First-principles data

According to DFT-PBE, tetragonal ordered Sc0.5Al0.5N (P-4m2) (with the lattice vectors of GaAlN2) has an effective mass of electrons of 0.57 m0.

At the DFT (LDA) level, cubic strontium sulfide (SrS) (Fm-3m) (with the lattice vectors of BaS) shows an effective mass of electrons of 0.46 m0.

At the DFT-PBE level, cubic lithium iodide ((001) plane strained biaxially by +1.5%, remaining dimensions unchanged) (remark: doubtful: the result may owe much to the strain of another method's geometry) shows an effective mass of electrons of 0.57 m0.

At the r2SCAN+rVV10 level, Li4(CN2)S (P4/mmm) shows an effective mass of electrons of 0.60 m0.

At the DFT (r2SCAN) level, orthorhombic Li2SiS3 (Cmc21) shows an effective mass of electrons of 0.66 m0.

According to DFT (r2SCAN), 3R-copper indium oxide has an effective mass of electrons of 0.51 m0.

At the DFT (LDA) level, trigonal ScYN2 (P3m1) shows an effective mass of electrons of 0.69 m0.

At the DFT (LDA) level, rutile-type silica shows an effective mass of electrons of 0.47 m0. As measured, SiO2 (amorphous) has an electron mass of 0.5 m_e (film, tunnelling effective mass, thermally grown thin oxide, Fowler-Nordheim tunnelling).

At the r2SCAN+rVV10 level, rhombohedral indium selenide bromide (InSeBr) (R3m) shows an effective mass of electrons of 0.45 m0.

At the DFT-PBE level, orthorhombic HfSnSi2O8 (Pmmm) shows an effective mass of electrons of 0.32 m0.

At the PBE+U level, tetragonal Zn2MgO3 (I-4m2) shows an effective mass of electrons of 0.25 m0.

At the mBJ level, tetragonal rutile tin dioxide shows an effective mass of electrons of 0.29 m0. In the lab, SnO2 (P42/mnm) shows an electron mass of 0.3 m_e (density-of-states).